Computed values

Compound	Space group	Functional	Remark	Result
Sc$_4$MoSnB$_8$Sb	P3m1, No. 156	DFT-r2SCAN	-	unit-cell volume 185.9 Å³; number of atoms in the cell 15; volume per atom 12.39 Å³
Ta$_3$W$_2$Cr$_3$N$_4$	P4mm, No. 99	PET-OMat-S (machine-learned potential)	-	volume of the conventional unit cell (12 atoms) 137.5 Å³; volume per atom 11.46 Å³
BaCoPtP2	I-4m2	vdW-DF2	-	unit cell volume (Z = 2) 217.3 Å³
YAuGe	P$\bar{6}$2m, No. 189	DFT-r2SCAN	-	conventional cell volume 183.7 Å³; number of formula units Z 3
Zr$_2$TiSe$_6$	P$\bar{3}$m1, No. 164	DFT-PBE	-	conventional cell volume 195.1 Å³; number of formula units Z 1
Nb$_2$WSi$_3$C$_6$	P3m1, No. 156	optB86b-vdW	-	cell volume (12 atoms) 145.3 Å³
BaSc$_2$O$_4$	P2$_1$/m, No. 11	DFT-PBE	-	volume of the conventional unit cell 219.9 Å³; number of formula units Z 2
TaNbWMo	I4/mmm, No. 139	DFT-r2SCAN	-	volume of the conventional unit cell 267.5 Å³; number of atoms in the cell 16
Pb3Mg2S5	C2/m	SevenNet-l3i5 (machine-learned potential)	-	volume of the conventional unit cell (20 atoms) 473.4 Å³
BeCd$_2$HgS$_4$	Pmm2, No. 25	WC	-	unit-cell volume (8 atoms) 174.1 Å³
EuTaWO$_6$	P4mm, No. 99	DFT-r2SCAN	-	cell volume V 120.4 Å³; number of formula units Z 1; volume per atom 13.38 Å³
GaVS$_4$	Cmmm, No. 65	DFT (LDA)	-	unit cell volume (Z = 2) 217.0 Å³
TaMoGe2Si2	Amm2	PET-MAD-S 1.6 (machine-learned potential)	-	unit cell volume (Z = 2) 175.6 Å³; volume per atom 14.64 Å³
BeCd$_6$SeTe$_6$	R3m, No. 160	PET-OMat-S+D3(BJ) (machine-learned potential)	-	cell volume (hexagonal axes) 1348 Å³; number of formula units Z 3; volume per atom 32.10 Å³
α-tungsten monocarbide	-	PET-OMat-S (machine-learned potential)	-	conventional cell volume 21.15 Å³; number of atoms in the cell 2
TmNi3Al4O12	Im-3	PBE+U	-	volume of the unit cell (Z = 2) 367.2 Å³
AgZn$_3$	P$\bar{6}$m2, No. 187	DFT-r2SCAN	-	cell volume V 59.96 Å³; number of formula units Z 1
Sr$_8$Cr$_7$TeO$_{32}$	P1, No. 1	DFT-r2SCAN	-	cell volume 697.4 Å³; number of formula units Z 1
TaTiWMo	Pmmn, No. 59	DFT-r2SCAN	-	cell volume V (8 atoms) 131.1 Å³
Zr$_6$CI$_{12}$	R$\bar{3}$, No. 148	DFT-r2SCAN	-	volume of the conventional unit cell (hexagonal axes) 1965 Å³; number of formula units Z 3
α-quartz silicon(IV) oxide	-	DFT-r2SCAN	-	unit cell volume 113.8 Å³; number of formula units Z 3
BaPt$_2$Ga$_2$	P4/nmm, No. 129	DFT-PBEsol	-	volume of the conventional unit cell (Z = 2) 204.5 Å³
Ru$_3$Mo$_3$Al$_2$	R32, No. 155	SCAN	-	unit cell volume (hexagonal axes) 343.4 Å³; number of formula units Z 3; volume per atom 14.31 Å³
CaPt$_2$Si$_2$	I4/mmm, No. 139	DFT-r2SCAN	-	conventional cell volume 174.3 Å³; number of formula units Z 2; volume per atom 17.43 Å³
Li$_4$TiS$_4$	I$\bar{4}$2m, No. 121	PET-OMAD-S (machine-learned potential)	-	conventional cell volume 359.0 Å³; number of atoms in the cell 18; volume per atom 19.94 Å³
B2 TaMo	-	PET-OMAD-S (machine-learned potential)	-	cell volume V 32.61 Å³; number of atoms in the cell 2
Ni$_2$SO	P4/mmm, No. 123	DFT-PBE	doubtful	volume of the conventional unit cell 45.23 Å³; number of atoms in the cell 4; volume per atom 11.31 Å³
WMo$_3$S$_8$	P$\bar{6}$m2, No. 187	PBE+D3(BJ)	-	cell volume V (12 atoms) 207.5 Å³
Sm$_2$Rh$_{15}$	R$\bar{3}$m, No. 166	DFT-PBE	-	volume of the unit cell (hexagonal axes) 820.1 Å³; number of atoms in the cell 51; volume per atom 16.08 Å³
PtZn$_5$	Cmmm, No. 65	DFT-r2SCAN	-	volume of the unit cell (Z = 2) 167.5 Å³
NiMnS$_2$	I$\bar{4}$2d, No. 122	r²SCAN+rVV10	-	unit cell volume 292.0 Å³; number of atoms in the cell 16
InBNAs	R3m, No. 160	OFR2	-	cell volume (hexagonal axes, 12 atoms) 178.9 Å³; volume per atom 14.91 Å³